r²SCAN+rVV10 run on BL CuSe₂Cl (remark: this method failed a lab check: normal stiffness) finished: normal stiffness Kn = 55.4 GPa/nm
r²SCAN+rVV10 run on bilayer BiS2 (remark: this method failed a lab check: normal stiffness) finished: normal stiffness Kn = 59.0 GPa/nm
r²SCAN+rVV10 run on bilayer CuBiP₂Se₆ (space group 148) finished: normal stiffness Kn = 44.4 GPa/nm, interfacial shear stiffness = 14.2 GPa/nm, interlayer gap d_gap (nucleus to nucleus) = 3.213 angstrom